- YPt5Sn2 in Immm: DFT (r2SCAN) shortest Pt–Sn bond length 2.64 angstrom, shortest Y–Pt bond length 2.82 angstrom
- C17H13NO3 in P-1, No. 2: r2SCAN+rVV10 shortest C–H bond length 1.08 angstrom, shortest C–O bond length 1.22 angstrom, shortest C–N bond length 1.36 angstrom, nearest-neighbour C–C distance 1.38 angstrom
- C14H12Cl3N5Os in C2/c, No. 15: r2SCAN+rVV10 shortest Os–Cl bond length 2.36 angstrom
- Pb5(PO4)3Cl in P63/m: DFT (r2SCAN) shortest P–O bond length 1.53 angstrom, shortest Pb–O bond length 2.37 angstrom, shortest Pb–Cl bond length 3.12 angstrom
- Cs3RbNa2Bi2 in P3m1: r2SCAN+rVV10 shortest Na–Bi bond length 3.37 angstrom, shortest Rb–Na bond length 3.87 angstrom, shortest Cs–Na bond length 3.92 angstrom, shortest Cs–Bi bond length 3.93 angstrom
- AgGa2Mg3Y3 in P-62m, No. 189: DFT (r2SCAN) shortest Mg–Ag bond length 2.83 angstrom, shortest Mg–Ga bond length 2.84 angstrom, shortest Y–Ga bond length 3.10 angstrom
- Rb2Be2Si6O15 in Cmc21: DFT (r2SCAN) shortest Be–O bond length 1.57 angstrom, shortest Si–O bond length 1.58 angstrom, shortest Rb–O bond length 2.77 angstrom
- O4RhZn2 in P4122, No. 91: DFT (r2SCAN) shortest Zn–O bond length 1.96 angstrom, shortest Rh–O bond length 1.98 angstrom
- TaFeP in Pnma: DFT (r2SCAN) shortest Fe–P bond length 2.23 angstrom, shortest Ta–P bond length 2.56 angstrom
- AlCu2Ga2 in Pmmn, No. 59: DFT (r2SCAN) shortest Cu–Ga bond length 2.47 angstrom, shortest Cu–Al bond length 2.48 angstrom
- CFe6Zn2 in P4/mmm, No. 123: DFT (r2SCAN) shortest Fe–C bond length 1.91 angstrom, nearest-neighbour Fe–Fe distance 2.46 angstrom, shortest Fe–Zn bond length 2.57 angstrom
- Pt5Y3 in Cmmm, No. 65: DFT (r2SCAN) shortest Y–Pt bond length 2.82 angstrom, nearest-neighbour Pt–Pt distance 2.88 angstrom
- Hf3ZrAl8 in R3m: DFT (r2SCAN) nearest-neighbour Al–Al distance 2.63 angstrom, shortest Hf–Al bond length 3.07 angstrom, shortest Zr–Al bond length 3.09 angstrom
- FeNi6Zn2 in P-62m, No. 189: DFT (r2SCAN) shortest Fe–Ni bond length 2.40 angstrom, shortest Ni–Zn bond length 2.40 angstrom
- Au2K2PuTe4 in C2/m, No. 12: r2SCAN+rVV10 shortest Au–Te bond length 2.75 angstrom, shortest Pu–Te bond length 3.09 angstrom, shortest K–Te bond length 3.46 angstrom
- Fe5Ni in P4/mmm, No. 123: DFT (r2SCAN) nearest-neighbour Fe–Fe distance 2.48 angstrom, nearest-neighbour Ni–Ni distance 2.48 angstrom